Task: estimate the r2SCAN result for ThNi<sub>3</sub>Pt<sub>2</sub> (space group No. 160).
Answer: magnetic moment per formula unit 1.46 μB

Task: estimate the PBEsol result for Fe<sub>2</sub>AlB<sub>2</sub> MAB phase.
Answer: magnetic moment per formula unit 2.36 μB

Q: What does HSE06 give for MgCdAlSi<sub>2</sub>N<sub>5</sub> (space group No. 1)?
A: The magnetic moment per formula unit is 0.00 μB.

Q: What does HSE06 give for Sc2O2Se (space group P21/m)?
A: The magnetic moment per formula unit is 0.00 μB.

Q: What does PBE give for Co<sub>9</sub>O (space group No. 164)?
A: The magnetic moment per formula unit is 13.23 μB.

Task: estimate the r²SCAN+rVV10 result for La2YRh2 (space group R-3).
Answer: magnetic moment per formula unit 0.00 μB

Task: estimate the r2SCAN result for RuOF<sub>2</sub> (space group No. 9).
Answer: magnetic moment per formula unit 0.00 μB

Task: estimate the HSE06 result for Sm<sub>2</sub>(CN<sub>2</sub>)<sub>3</sub> (space group No. 12) (remark: 4f moments left out).
Answer: magnetic moment per formula unit 0.00 μB

Task: estimate the r2SCAN result for eta-Mn3N2 (space group I4/mmm).
Answer: magnetic moment per formula unit 0.00 μB

Q: What does PBE give for Heusler Co<sub>2</sub>FeGe?
A: The magnetic moment per formula unit is 5.68 μB.

Q: What does r2SCAN give for La<sub>11</sub>CoNiSb<sub>10</sub>Te (space group No. 1) (remark: the magnetic order is undecided)?
A: The magnetic moment per formula unit is 1.63 μB.

Q: What does r2SCAN give for VRu<sub>5</sub>Ir<sub>2</sub> (space group No. 38)?
A: The magnetic moment per formula unit is 0.00 μB.

Q: What does PBE give for fct FePt?
A: The magnetic moment per formula unit is 3.21 μB.

Task: estimate the r2SCAN result for AgZn<sub>2</sub>(PO<sub>4</sub>)<sub>2</sub> (space group No. 53).
Answer: magnetic moment per formula unit 0.00 μB

Task: estimate the r2SCAN result for U<sub>3</sub>Ta<sub>2</sub>NbC<sub>6</sub> (space group No. 12).
Answer: magnetic moment per formula unit 0.00 μB

Q: What does r²SCAN+rVV10 give for Sr8AuBi5 (space group I-4)?
A: The magnetic moment per formula unit is 0.00 μB.

Task: estimate the r²SCAN+rVV10 result for Cu<sub>2</sub>SiSe<sub>3</sub> (space group No. 44).
Answer: magnetic moment per formula unit 0.00 μB

Task: estimate the r2SCAN result for GdAgOSe (space group No. 100).
Answer: magnetic moment per formula unit 0.00 μB

Q: What does r2SCAN give for La<sub>6</sub>FeTl<sub>2</sub> (space group No. 12)?
A: The magnetic moment per formula unit is 0.00 μB.

Task: estimate the r2SCAN result for MgFeCrO<sub>4</sub> (space group No. 36).
Answer: magnetic moment per formula unit 0.00 μB

Q: What does HSE06+D3 give for HgCdZn(SH)S<sub>2</sub>Cl (space group No. 11)?
A: The magnetic moment per formula unit is 0.00 μB.

Task: estimate the r2SCAN result for Ag<sub>2</sub>FeCrSe<sub>4</sub> (space group No. 160).
Answer: magnetic moment per formula unit 2.97 μB

Q: What does r2SCAN give for Gd<sub>2</sub>IrTl<sub>2</sub> (space group No. 224)?
A: The magnetic moment per formula unit is 0.00 μB.

Q: What does r2SCAN give for Co2NiPt2CuAl6 (space group Pmm2) (remark: another spin order may be lower)?
A: The magnetic moment per formula unit is 1.76 μB.

Q: What does HSE06 give for KLa<sub>2</sub>GaSe<sub>5</sub> (space group No. 140)?
A: The magnetic moment per formula unit is 0.00 μB.

Q: What does PBE give for MnBO<sub>3</sub> (space group No. 167) (remark: another spin order may be lower)?
A: The magnetic moment per formula unit is 4.0 μB.

Q: What does r²SCAN+rVV10 give for Rb3Au3P2 (space group R-3m)?
A: The magnetic moment per formula unit is 0.00 μB.

Task: estimate the PBE result for Mg<sub>2</sub>NiCu (space group No. 186).
Answer: magnetic moment per formula unit 0.00 μB

Q: What does r2SCAN give for MoNi8 (space group I4/mmm)?
A: The magnetic moment per formula unit is 1.78 μB.

Task: estimate the r2SCAN result for InCr<sub>4</sub>S<sub>8</sub> (space group No. 216).
Answer: magnetic moment per formula unit 11.00 μB

Q: What does r²SCAN+rVV10 give for BaCu<sub>2</sub>SiTe<sub>4</sub> (space group No. 9)?
A: The magnetic moment per formula unit is 0.00 μB.

Task: estimate the r2SCAN result for Ta11Mo2Ni6 (space group Cmmm).
Answer: magnetic moment per formula unit 0.00 μB